Calculated properties

According to r2SCAN+D3(BJ)-ATM, Sr2SnO4 [Cmce, No. 64] has a unit cell volume (Z = 4) of 413.1 Å³. At the SevenNet-l3i5 (machine-learned potential) level, Ba3MgP2O [P4/mmm, No. 123] shows a unit cell volume of 228.7 Å³ and a number of atoms in the cell of 7.